First-principles data

[r2SCAN] TiNbAl (No. 194), shear strain of +2.4% between the [11-20] and [1-100] directions: min. optical phonon freq. at Γ (imag. as negative) = 118.6 cm⁻¹
[r2SCAN] La2Ni3PdSi4 (No. 115): magnitude of the Pd quadrupole coupling constant = 8.69 MHz, highest NQR transition frequency for Pd = 2.61 MHz
[r2SCAN] L21 Co2FeAl, dilute Hf impurity (remark: it replaces Fe; with a chemical potential of -0.5 eV for the replaced atom): enthalpy of solution from the pure element = -0.42 eV
[r2SCAN] Ba2Pt4ZnGa3 (No. 115): absorption cross section per unit volume of a small sphere in water from 400 to 700 nm = 25 μm²/μm³, absorption cross section per unit volume of a small sphere in water from 700 to 1350 nm = 6.3 μm²/μm³
[r2SCAN] Sr3Cu4Al4 (No. 217): Cu 3d electron count per atom (filled states) = 9.8, band center ε_3d − E_F of occupied Cu states = -3.31 eV, Al 3p electron count per atom (filled states) = 2.9, band center ε_3p − E_F of occupied Al states = -2.55 eV
[r2SCAN] VNiPt2 (I4/mmm): V 3d partial density of states at the Fermi level per eV per V atom = 1.30, Ni 3d partial density of states at the Fermi level per eV per Ni atom = 0.90, Pt 5d partial density of states at the Fermi level per eV per Pt atom = 0.37
[r2SCAN] Mg5InGa (No. 15): In 5s electron count per atom (filled states) = 1.6, band center ε_5s − E_F of occupied In states = -5.76 eV, In 5p electron count per atom (filled states) = 3.5, band center ε_5p − E_F of occupied In states = -2.59 eV, Ga 4s electron count per atom (filled states) = 1.7, band center ε_4s − E_F of occupied Ga states = -6.23 eV
[r2SCAN] SrMgAgGa2 (No. 44): elastic constant C44 = 32.7 GPa, elastic constant C55 = 30.3 GPa, elastic constant C66 = 26.2 GPa
[r2SCAN] YCu4ZnGa2 (No. 166): reflectivity (450 nm) = 49 %, reflectivity (550 nm) = 59 %, reflectivity (633 nm) = 77 %, reflectivity (650 nm) = 78 %
[r2SCAN] Y3Mg3Au2Ga (No. 189): density of states at the Fermi level = 0.66 per eV per atom
[HSE06] Tl2ReBr2Cl4 (No. 139): calculated band gap = 2.68 eV
[r2SCAN] IrSbS (No. 29): √⟨u_a²⟩ of S at 298 K = 0.062 Å, u_rms(S) along b at 298 K = 0.061 Å, root-mean-square displacement of sulfur along the c axis at 298 K = 0.063 Å
[r2SCAN] SrLa2WO7 (No. 14): energy above the convex hull = 0.0 meV atom⁻¹, cohesive energy of the solid = 6.69 eV per atom, ρ = 7.01 g/cm³, formation energy with SOC = -3.275 eV per atom
[r2SCAN+rVV10] tantalum diselenide (No. 186): nearest-neighbour bond length d(Ta–Se) = 2.59 Å
[HSE06] C21H14ClNO (No. 2): calculated band gap = 3.44 eV
[r2SCAN with HSE06 band edges] Sr4Zr3TiO12 (P-1), Al on Ti's site, in the growth that favours it most (remark: further charges may be stable): energy of formation for net charge -1 with the electron chemical potential at the VBM = 2.15 eV
[r2SCAN] ScAu3 (I4/mmm): incompressibility = 136 GPa
[r2SCAN] Sc2RuIr, slab model of the (110) surface, ca. 9 Å thick, outermost iridium exchanged for cobalt: density of electronic states g(E) within roughly 0.2 eV on either side of the Fermi level = 0.543 states/eV per atom, spin polarization ratio near the Fermi energy = -6.92 %, maximum site-projected spin moment = 1.436 Bohr magnetons
[r2SCAN] Fe4Ni3Pd (Pmma): density of states at the Fermi level = 0.60 per eV per atom
[r2SCAN+U shifted to the HSE06 gap] TlCrMo2O8 (P-3m1): threshold energy for direct absorption of 1 per micrometer = 4.36 eV, calculated onset–gap separation (E_onset − E_gap) = 0.20 eV, threshold energy for direct absorption of 10 per micrometer = 4.51 eV, direct optical absorption coefficient α at λ = 589 nm = 0.00 per μm, ideal PCE at 0.5 μm absorber thickness (direct transitions only) = 0.0 %
[HSE06 + SOC] In7GaP8 (F-43m), electrons: S (600 K, doping 1e+18 cm⁻³) = -297 uV/K, S (600 K, doping 1e+19 cm⁻³) = -127 uV/K, S (600 K, doping 1e+20 cm⁻³) = -43 uV/K
[r2SCAN+U] KCrV2O7 (P2/c): phonon contribution to the Helmholtz free energy (T = 50 K) = 74 meV atom⁻¹, phonon contribution to the Helmholtz free energy (T = 100 K) = 73 meV atom⁻¹, phonon contribution to the Helmholtz free energy (T = 200 K) = 64 meV atom⁻¹, phonon contribution to the Helmholtz free energy (T = 298 K) = 49 meV atom⁻¹, phonon contribution to the Helmholtz free energy (T = 600 K) = -33 meV atom⁻¹, phonon contribution to the Helmholtz free energy (T = 1000 K) = -195 meV atom⁻¹
[PBEsol] Ga3NAs2 (No. 156), at 6 GPa: ΔV/V = -6.106 %
[PBEsol] La2Ru3Co (No. 166): C13 = 121.9 GPa, C33 = 187.4 GPa, C44 = 17.11 GPa, maximum site-projected spin moment = 0.886 Bohr magnetons, Voigt-Reuss-Hill Poisson ratio ν_VRH = 0.449, v_L (polycrystal) = 4.123 km/s